Calculated properties

Calculations on PbSrSn2O6 in P4/mmm with GGA-PBE yield a volume of the unit cell of 139.4 Å³ and a number of formula units Z of 1. Calculations on AlHO₂ in R3m with DFT-LDA (remark: doubtful: the cell isn't fully relaxed) yield a volume of the unit cell (hexagonal axes, Z = 3) of 90.63 Å³ and a volume per atom of 7.552 Å³. Calculations on CsNpO4 in P4/mmm with r²SCAN yield a volume of the unit cell of 114.3 Å³, a number of atoms in the cell of 6 and a volume per atom of 19.05 Å³. Calculations on InNiSr in Pnma with MACE-MPA-0 (machine-learned potential) yield a volume of the unit cell (12 atoms) of 286.8 Å³ and a volume per atom of 23.90 Å³. With PET-OMat-S (machine-learned potential), we obtain for Ca₂GePd₂Ru₂Si₃ in C2 a volume of the unit cell of 350.5 Å³ and a number of formula units Z of 2. With MACE-MPA-0 (machine-learned potential), we obtain for GaLu₂ScSe₆ in P-6m2 a volume of the unit cell (10 atoms) of 267.4 Å³ and a volume per atom of 26.74 Å³. Calculations on rhombohedral PZO in R3c with r²SCAN yield a volume of the unit cell (hexagonal axes, Z = 6) of 437.4 Å³. Calculations on CHfN₃Nb₃ in P3m1 with r²SCAN+SOC yield a volume of the unit cell of 88.09 Å³ and a number of atoms in the cell of 8. Calculations on AuNiZr₂ in Pmc2₁ with r²SCAN yield a volume of the unit cell of 148.4 Å³, a number of atoms in the cell of 8 and a volume per atom of 18.56 Å³. Calculations on NTa₂Zr in P4/nmm with r²SCAN+rVV10 yield a volume of the unit cell of 122.2 Å³, a number of formula units Z of 2 and a volume per atom of 15.28 Å³. With r²SCAN+rVV10, we obtain for MgTe₉ in C2 a volume of the unit cell (Z = 4) of 1336 Å³. With r²SCAN, we obtain for Fe₅Ru in C2/m a volume of the unit cell of 145.9 Å³ and a number of formula units Z of 2. With PET-MAD-S 1.6 (machine-learned potential), we obtain for MgZnSe2 in P3m1 a volume of the unit cell of 98.18 Å³ and a number of atoms in the cell of 4. Calculations on FFeN₇₀W₄ in P1 with r²SCAN+rVV10 yield a volume of the unit cell (Z = 1) of 1081 Å³. With GGA-PBE, we obtain for rubidium phosphide (Rb₃P) in P6₃/mmc a volume of the unit cell (8 atoms) of 337.3 Å³ and a volume per atom of 42.16 Å³. With MACE-MPA-0 (machine-learned potential), we obtain for Ca6HfSe7S in I4mm a volume of the unit cell of 822.8 Å³ and a number of atoms in the cell of 30. Calculations on rutile germania in P4₂/mnm with PET-MAD-S 1.6 (machine-learned potential) yield a volume of the unit cell (Z = 2) of 55.89 Å³. Calculations on SbSnY₂ in R-3m with r²SCAN yield a volume of the unit cell (hexagonal axes) of 359.8 Å³ and a number of formula units Z of 3. With SevenNet-l3i5 (machine-learned potential), we obtain for BaScAuTe3 in Cmcm a volume of the unit cell of 752.0 Å³ and a number of atoms in the cell of 24. Calculations on S₃SeSn₂ in P-3m1 with PBE+D3(BJ) yield a volume of the unit cell of 280.2 Å³, a number of formula units Z of 2 and a volume per atom of 23.35 Å³. With GGA-PBEsol, we obtain for magnesium fluorosilicate (MgSiF₆) in R-3 a volume of the unit cell (hexagonal axes) of 279.4 Å³, a number of formula units Z of 3 and a volume per atom of 11.64 Å³. Calculations on LiMgPt₃Si in R3m with PET-OMAD-S (machine-learned potential) yield a volume of the unit cell (hexagonal axes, Z = 3) of 279.3 Å³ and a volume per atom of 15.51 Å³. With GGA-PBEsol, we obtain for Co₂Sb₂TiZr in P-4m2 a volume of the unit cell of 104.1 Å³ and a number of formula units Z of 1. Calculations on AsPSnZn in R3m with r²SCAN yield a volume of the unit cell (hexagonal axes) of 287.5 Å³ and a number of atoms in the cell of 12.